Within r²SCAN, Ba8Sr2Au (C2/m) is found to have a number of interstitial electrons per formula unit of 0.30.
hexagonal LiPt$_{3}$B (P$\bar{6}$2m, #189) was studied in r²SCAN, where its average Bader volume of Li equals 3.6 Å³, its average Bader volume of Pt equals 19.8 Å³ and its average Bader volume of B equals 5.8 Å³.
Within r²SCAN, NaCa4(BO3)3 (Ama2) (remark: without LO-TO splitting) is found to have a top zone-centre optical mode of 1316 cm⁻¹.
Na3La2YS6 (C2/m) was studied in r²SCAN, where its distance to the convex hull equals 7 meV atom⁻¹, its cohesive energy E$_{c}$ equals 4.87 eV per atom and its theoretical density equals 3.53 g/cc.